Computed values

r2SCAN meta-GGA gives Mn2ScZrS6 in R3 an elastic constant (C15) of 1.6 GPa.

r2SCAN+rVV10 gives C22H42 in P-1 an elastic constant (C24) of 3.4 GPa, an elastic constant (C25) of 2.1 GPa, an elastic constant (C26) of -0.2 GPa, an elastic constant (C34) of 4.5 GPa, an elastic constant (C35) of 0.9 GPa and an elastic constant (C36) of 3.1 GPa.

r2SCAN meta-GGA gives Ba2Ni5Ge4 in C2/m an elastic constant (C44) of 41.2 GPa, an elastic constant (C55) of 26.7 GPa, an elastic constant (C66) of 16.0 GPa, an elastic constant (C15) of -4.3 GPa, an elastic constant (C25) of -13.1 GPa and an elastic constant (C35) of 6.8 GPa.

r2SCAN+U+rVV10 gives Cs5FeO4 in P21/c an elastic constant (C46) of -1.7 GPa.

r2SCAN+rVV10 gives C12H8CdN2O3S2 in P-1 an elastic constant (C24) of 2.2 GPa, an elastic constant (C25) of 0.5 GPa, an elastic constant (C26) of 0.2 GPa, an elastic constant (C34) of -7.2 GPa, an elastic constant (C35) of 1.4 GPa and an elastic constant (C36) of -0.2 GPa.

r2SCAN+rVV10 predicts that Ba3P4 in Fdd2 has an elastic constant (C44) of 22.6 GPa, an elastic constant (C55) of 19.5 GPa and an elastic constant (C66) of 26.4 GPa.

r2SCAN meta-GGA gives Sr4RhNbO8 in Cmmm an elastic constant (C11) of 235 GPa, an elastic constant (C12) of 73.8 GPa, an elastic constant (C13) of 124 GPa, an elastic constant (C22) of 258 GPa, an elastic constant (C23) of 73.3 GPa and an elastic constant (C33) of 235 GPa.

r2SCAN meta-GGA gives MgB2S4O16 in C2/c an elastic constant (C46) of 4.2 GPa.